DFT results

Task: estimate the r2SCAN shifted to the HSE06 gap result for trigonal HfLi$_{6}$N$_{6}$Zr$_{2}$ (space group P$\bar{3}$1m, no. 162).
Answer: ordinary index n$_{o}$ at 589 nm (E ⊥ c) 2.77 and RI at 589 nm (along c) 2.44

Q: What does r2SCAN+U shifted to the HSE06 gap give for orthorhombic MgMnO$_{4}$Sn (space group Imma, no. 74)?
A: The real part of the refractive index for E ∥ a at 589 nm is 1.88, the real part of the refractive index for E ∥ b at 589 nm is 1.92 and the RI at 589 nm (along c) is 1.91.

Q: What does r2SCAN+rVV10 shifted to the HSE06 gap give for triclinic Cl$_{8}$H$_{2}$KOs (space group P$\bar{1}$, no. 2)?
A: The refractive index at 589 nm in a direction 49° from the b axis is 2.16, the index of refraction at 589 nm for light polarized 41° from the c-axis is 2.24 and the refractive index at 589 nm for light polarized at 15° to a is 2.38.

Task: estimate the r2SCAN+U+rVV10 shifted to the HSE06 gap result for monoclinic Cl$_{2}$F$_{2}$V (space group P2/c, no. 13).
Answer: index of refraction at 589 nm for light polarized 40° from the c-axis 1.90, real part of the refractive index for E ∥ b at 589 nm 2.20 and refractive index at 589 nm for light polarized at 49° to a 2.67

Task: estimate the r2SCAN shifted to the HSE06 gap result for orthorhombic ILi$_{4}$N (space group Pbcm, no. 57).
Answer: real part of the refractive index for E ∥ a at 589 nm 2.15, real part of the refractive index for E ∥ b at 589 nm 2.12 and RI at 589 nm (along c) 2.14

Task: estimate the r2SCAN+U shifted to the HSE06 gap result for Li6FeF8 (space group Immm).
Answer: real part of the refractive index for E ∥ a at 589 nm 1.44, real part of the refractive index for E ∥ b at 589 nm 1.43 and RI at 589 nm (along c) 1.43

Task: estimate the r2SCAN shifted to the HSE06 gap result for tetragonal barium diuranate (space group I4$_{1}$/amd, no. 141).
Answer: ordinary index n$_{o}$ at 589 nm (E ⊥ c) 2.18 and RI at 589 nm (along c) 1.90

Q: What does r2SCAN shifted to the HSE06 gap give for monoclinic B$_{2}$H$_{4}$O$_{6}$Sr (space group C2/c, no. 15)?
A: The index of refraction at 589 nm for light polarized 35° from the c-axis is 1.58, the refractive index at 589 nm for light polarized at 36° to a is 1.59 and the real part of the refractive index for E ∥ b at 589 nm is 1.60.

Q: What does r2SCAN shifted to the HSE06 gap give for orthorhombic Cl$_{8}$Li$_{5}$Sc (space group Cmmm, no. 65)?
A: The real part of the refractive index for E ∥ a at 589 nm is 1.75, the real part of the refractive index for E ∥ b at 589 nm is 1.74 and the RI at 589 nm (along c) is 1.76.

Task: estimate the r2SCAN+rVV10 shifted to the HSE06 gap result for monoclinic C$_{2}$H$_{4}$N$_{4}$ (space group Cc, no. 9).
Answer: refractive index at 589 nm for light polarized at 49° to a 1.46, real part of the refractive index for E ∥ b at 589 nm 1.75 and index of refraction at 589 nm for light polarized 28° from the c-axis 1.77

Q: What does r2SCAN shifted to the HSE06 gap give for trigonal GaLuO$_{6}$Te (space group P312, no. 149)?
A: The ordinary index n$_{o}$ at 589 nm (E ⊥ c) is 1.92 and the RI at 589 nm (along c) is 1.88.

Q: What does r2SCAN+U shifted to the HSE06 gap give for UGeO4 (space group I41/amd)?
A: The ordinary index n$_{o}$ at 589 nm (E ⊥ c) is 1.95 and the RI at 589 nm (along c) is 1.99.

Q: What does r2SCAN+rVV10 shifted to the HSE06 gap give for monoclinic K$_{2}$NaNpSe$_{4}$ (space group P2/m, no. 10)?
A: The refractive index at 589 nm for light polarized at 48° to a is 2.18, the real part of the refractive index for E ∥ b at 589 nm is 2.23 and the index of refraction at 589 nm for light polarized 30° from the c-axis is 2.67.

Q: What does r2SCAN+rVV10 shifted to the HSE06 gap give for KNa2SbCl6 (space group R3)?
A: The ordinary index n$_{o}$ at 589 nm (E ⊥ c) is 1.88 and the RI at 589 nm (along c) is 1.85.

Task: estimate the r2SCAN+U shifted to the HSE06 gap result for monoclinic CaFeO$_{5}$Ta (space group C2/c, no. 15).
Answer: index of refraction at 589 nm for light polarized 21° from the c-axis 2.03, refractive index at 589 nm for light polarized at 45° to a 2.07 and real part of the refractive index for E ∥ b at 589 nm 2.08

Task: estimate the r2SCAN+U shifted to the HSE06 gap result for BaCaFeF7 (space group P2/c).
Answer: refractive index at 589 nm for light polarized at 26° to a 1.54, real part of the refractive index for E ∥ b at 589 nm 1.54 and index of refraction at 589 nm for light polarized 12° from the c-axis 1.56